Ba3Rh6PtB2 in R-3m by r²SCAN -> interband imaginary permittivity ε″ at 0.5 eV 84, interband imaginary permittivity ε″ at 0.75 eV 56, interband imaginary permittivity ε″ at 1 eV 45, interband imaginary permittivity ε″ at 1.25 eV 28, interband imaginary permittivity ε″ at 1.5 eV 18, interband imaginary permittivity ε″ at 2 eV 14
MgHf3N in Cmcm by r²SCAN -> interband imaginary permittivity ε″ at 3 eV 12, interband imaginary permittivity ε″ at 5 eV 6.1
Ta2W3 in P4/mmm by r²SCAN -> interband imaginary permittivity ε″ at 3 eV 18, interband imaginary permittivity ε″ at 5 eV 21
BaSrIrSi in R3m by r²SCAN+rVV10 -> interband imaginary permittivity ε″ at 0.5 eV 53, interband imaginary permittivity ε″ at 0.75 eV 30, interband imaginary permittivity ε″ at 1 eV 18, interband imaginary permittivity ε″ at 1.25 eV 13, interband imaginary permittivity ε″ at 1.5 eV 9.2, interband imaginary permittivity ε″ at 2 eV 12
Y2Ti2Si2C in I4/mmm by r²SCAN -> interband imaginary permittivity ε″ at 3 eV 12, interband imaginary permittivity ε″ at 5 eV 8.1
Ca6Ag2Ga in Fmmm by r²SCAN -> interband imaginary permittivity ε″ at 0.5 eV 134, interband imaginary permittivity ε″ at 0.75 eV 40, interband imaginary permittivity ε″ at 1 eV 20, interband imaginary permittivity ε″ at 1.25 eV 17, interband imaginary permittivity ε″ at 1.5 eV 17, interband imaginary permittivity ε″ at 2 eV 5.4
TiPt12Sn3 in P4/mmm by r²SCAN -> interband imaginary permittivity ε″ at 3 eV 21, interband imaginary permittivity ε″ at 5 eV 8.2
ordered Hf2In0.5Ga0.5C in P-6m2 by r²SCAN -> interband imaginary permittivity ε″ at 3 eV 12, interband imaginary permittivity ε″ at 5 eV 8.9